Calculated properties

Within r2SCAN, Zr6CuIn [Pm-3] is found to have a formation energy of -0.14 eV/atom.

Within HSE06, triclinic Rb$_{4}$PbO$_{4}$ [P$\bar{1}$, No. 2] is found to have a high-frequency dielectric constant of 2.88, an optical index n of 1.70, a birefringence of 0.039, a below-gap reflectance of 0.067 and an electronic polarizability of 19.4 Å³ per formula unit.

Within DD-RSH-CAM with spin-orbit coupling, Mg2Zr5O12 [P-1] is found to have a calculated E$_{g}$^dir − E$_{g}$ (DD-RSH-CAM) of 0.06 eV.

Within r²SCAN+rVV10, Si$_{7}$H$_{3}$ glass (mass density 1.919 g cm⁻³) (remark: a learned potential made the glass) is found to have a Young's modulus of 63.7 GPa, an average atomic coordination of 3.98, a mean bond length of 2.356 Å, an energy of formation from the elements of 0.214 eV/atom and a P of 0.088 GPa.

MgPt6Al5 [C2/m] was studied in r2SCAN, where its reflectivity (450 nm) equals 52 %, its reflectivity (550 nm) equals 58 %, its reflectivity (633 nm) equals 58 % and its reflectivity (650 nm) equals 58 %.

The Co$_{Mg}$ defect in monoclinic Cu$_{2}$MgSiSe$_{3}$S [Cm, No. 8] was studied in r²SCAN with HSE06 band edges, where its ε(0/−) − E$_{v}$ equals 1.52 eV and its E$_{c}$ − ε(0/−) equals 0.70 eV.

Within r²SCAN+rVV10, triclinic C$_{12}$H$_{17}$NO$_{3}$S [P$\bar{1}$, No. 2] is found to have a N-site V$_{zz}$ of -7.91 ×10²¹ V/m², an asymmetry parameter η of the N EFG tensor of 0.03, an unsigned quadrupole coupling constant (QCC) of N of 3.91 MHz, a highest zero-field quadrupole resonance frequency of the N nuclei of 2.96 MHz, a S-site V$_{zz}$ of -1.09 ×10²¹ V/m² and an asymmetry parameter η of the S EFG tensor of 0.45.

orthorhombic CsRbCdSiSe$_{4}$ [Pca2$_{1}$, No. 29] was studied in r2SCAN, where its elastic shear modulus equals 10 GPa and its Young's modulus equals 27 GPa.

Y6PtSe3S2 [C2/m] was studied in r2SCAN, where its Y 4d PDOS per atom integrated over occupied states equals 2.1, its Pt 5d PDOS per atom integrated over occupied states equals 8.9, its Pt 5d-band center vs. E$_{F}$ (occupied states) equals -3.81 eV, its Se 4p PDOS per atom integrated over occupied states equals 4.7, its Se 4p-band center vs. E$_{F}$ (occupied states) equals -4.81 eV and its S 3p PDOS per atom integrated over occupied states equals 4.7.

The Vac$_{O}$ defect in tetragonal lutetium tantalate [I4$_{1}$/a, No. 88] (in the growth environment that most promotes this defect) was studied in r²SCAN with HSE06 band edges (remark: further charges may be stable), where its defect formation energy at mid-gap equals 0.19 eV.

cubic NaPbIrH$_{6}$ [F$\bar{4}$3m, No. 216] was studied in HSE06, where its calculated energy gap equals 2.95 eV.

Within r2SCAN, GdFe2Ge2 [I4/mmm] is found to have an absorption cross section per unit volume of a small sphere in water from 400 to 700 nm of 18 μm²/μm³ and an absorption cross section per unit volume of a small sphere in water from 700 to 1350 nm of 5.6 μm²/μm³.